DFT (PBEsol) gives In$_3$AlAs$_4$ (space group Pm, monoclinic) a unit cell volume of 428.4 Å³, a number of atoms in the cell of 16 and a volume per atom of 26.78 Å³.
DFT (PBEsol) gives SrReH$_9$ (space group P6$_3$/mmc, hexagonal) a unit cell volume (Z = 2) of 192.5 Å³.
DFT (r2SCAN) predicts that LaYNiPt (space group Amm2, orthorhombic) has a unit cell volume (8 atoms) of 180.7 Å³.
B1WC gives PbS (space group Amm2, orthorhombic) a unit cell volume (Z = 6) of 343.8 Å³.
PET-OMat-S+D3(BJ) (machine-learned potential) gives hcp Ar (space group P6$_3$/mmc, hexagonal) a unit cell volume of 78.28 Å³, a number of atoms in the cell of 2 and a volume per atom of 39.14 Å³.
DFT (PBE) gives HgTa2O6 (space group Cmc21) a unit cell volume (Z = 4) of 475.9 Å³.
DFT (r2SCAN) predicts that LaIrGa3 (space group I4mm) has a unit cell volume of 199.0 Å³, a number of formula units Z of 2 and a volume per atom of 19.90 Å³.
hybrid DFT (HSE06) predicts that AuCdAlS$_3$ (space group Cm, monoclinic) has a unit cell volume of 271.5 Å³ and a number of formula units Z of 2.